Compound & Space group & Theory & Result \\
\hline
Gd4B4O11F2 & C2/c & DFT (r2SCAN) & Bader volume averaged over Gd sites 13.8 Å^3; Bader volume averaged over B sites 1.3 Å^3; Bader volume averaged over O sites 12.0 Å^3; Bader volume averaged over F sites 12.2 Å^3 \\
Pd8Sn & I4/mmm & DFT (r2SCAN) & Bader volume averaged over Pd sites 15.4 Å^3; Bader volume averaged over Sn sites 14.8 Å^3 \\
Sr2Zn2In & C2/c & DFT (r2SCAN) & Bader volume averaged over Sr sites 21.9 Å^3; Bader volume averaged over Zn sites 28.1 Å^3; Bader volume averaged over In sites 38.0 Å^3 \\
Li2LaInO4 & I-42m & DFT (r2SCAN) & Bader volume averaged over Li sites 3.1 Å^3; Bader volume averaged over La sites 18.7 Å^3; Bader volume averaged over In sites 13.4 Å^3; Bader volume averaged over O sites 15.5 Å^3 \\
indium(II) telluride & P63/mmc & r2SCAN+rVV10 & Bader volume averaged over In sites 22.9 Å^3; Bader volume averaged over Te sites 37.0 Å^3 \\
AcHS & P63/mmc & DFT (r2SCAN) & Bader volume averaged over Ac sites 23.3 Å^3; Bader volume averaged over H sites 9.2 Å^3; Bader volume averaged over S sites 28.6 Å^3 \\
SrHgNiF6 & P-31c & r2SCAN+U & Bader volume averaged over Sr sites 17.8 Å^3; Bader volume averaged over Hg sites 18.9 Å^3; Bader volume averaged over Ni sites 8.7 Å^3; Bader volume averaged over F sites 15.7 Å^3 \\
ScPt4ZnGa2 & P4/mmm & DFT (r2SCAN) & Bader volume averaged over Sc sites 9.2 Å^3; Bader volume averaged over Pt sites 19.8 Å^3; Bader volume averaged over Zn sites 10.5 Å^3; Bader volume averaged over Ga sites 11.6 Å^3 \\
Rh2IrZn8 & Immm & DFT (r2SCAN) & Bader volume averaged over Rh sites 17.9 Å^3; Bader volume averaged over Ir sites 20.1 Å^3; Bader volume averaged over Zn sites 12.3 Å^3 \\
EuTiF6 & Fm-3m & DFT (r2SCAN) & Bader volume averaged over Eu sites 18.5 Å^3; Bader volume averaged over Ti sites 6.8 Å^3; Bader volume averaged over F sites 17.0 Å^3 \\
C6H11Cd2Cl5N2O3 & P-1 & r2SCAN+rVV10 & Bader volume averaged over N sites 11.3 Å^3; Bader volume averaged over H sites 4.6 Å^3; Bader volume averaged over Cd sites 15.7 Å^3; Bader volume averaged over C sites 9.0 Å^3; Bader volume averaged over O sites 17.3 Å^3; Bader volume averaged over Cl sites 30.9 Å^3 \\
CrAu3 & I4/mmm & DFT (r2SCAN) & Bader volume averaged over Cr sites 11.3 Å^3; Bader volume averaged over Au sites 18.9 Å^3 \\
C13H13AgN2O2S & P-1 & r2SCAN+rVV10 & Bader volume averaged over Ag sites 22.9 Å^3; Bader volume averaged over C sites 10.2 Å^3; Bader volume averaged over O sites 18.1 Å^3; Bader volume averaged over N sites 13.0 Å^3; Bader volume averaged over H sites 6.5 Å^3; Bader volume averaged over S sites 5.6 Å^3 \\
polonium & Pm-3m & r2SCAN+rVV10 & Bader volume averaged over Po sites 36.5 Å^3 \\
Cs2AgAcI6 & P-3m1 & r2SCAN+rVV10 & Bader volume averaged over Cs sites 44.4 Å^3; Bader volume averaged over Ag sites 20.8 Å^3; Bader volume averaged over Ac sites 25.6 Å^3; Bader volume averaged over I sites 52.7 Å^3 \\
C24H35I2NO5 & P1 & r2SCAN+rVV10 & Bader volume averaged over C sites 8.5 Å^3; Bader volume averaged over H sites 6.4 Å^3; Bader volume averaged over O sites 15.3 Å^3; Bader volume averaged over N sites 7.3 Å^3; Bader volume averaged over I sites 49.4 Å^3 \\
BaScCr2O8 & P-3m1 & r2SCAN+U & Bader volume averaged over Ba sites 24.4 Å^3; Bader volume averaged over Sc sites 8.5 Å^3; Bader volume averaged over Cr sites 7.5 Å^3; Bader volume averaged over O sites 17.2 Å^3 \\
MgFe2NbO6 & P1 & r2SCAN+U & Bader volume averaged over Mg sites 4.8 Å^3; Bader volume averaged over Fe sites 8.7 Å^3; Bader volume averaged over Nb sites 9.0 Å^3; Bader volume averaged over O sites 12.8 Å^3 \\
Tl2Sn3Te4 & C2/m & r2SCAN+rVV10 & Bader volume averaged over Tl sites 35.0 Å^3; Bader volume averaged over Sn sites 28.3 Å^3; Bader volume averaged over Te sites 38.2 Å^3 \\
SbP2 & C2/m & r2SCAN+rVV10 & Bader volume averaged over Sb sites 26.4 Å^3; Bader volume averaged over P sites 22.7 Å^3 \\
AgInZrSe3 & P21/m & r2SCAN+rVV10 & Bader volume averaged over Ag sites 18.6 Å^3; Bader volume averaged over In sites 27.2 Å^3; Bader volume averaged over Zr sites 13.6 Å^3; Bader volume averaged over Se sites 29.9 Å^3 \\
Na2UO3 & C2/m & r2SCAN+U & Bader volume averaged over Na sites 8.6 Å^3; Bader volume averaged over U sites 17.3 Å^3; Bader volume averaged over O sites 17.2 Å^3 \\
CeCdSn2 & P4/mmm & DFT (r2SCAN) & Bader volume averaged over Ce sites 22.1 Å^3; Bader volume averaged over Cd sites 23.5 Å^3; Bader volume averaged over Sn sites 28.9 Å^3 \\
Ca2Pd3AuAl4 & P-4m2 & DFT (r2SCAN) & Bader volume averaged over Ca sites 14.1 Å^3; Bader volume averaged over Pd sites 31.6 Å^3; Bader volume averaged over Au sites 29.9 Å^3; Bader volume averaged over Al sites 10.0 Å^3 \\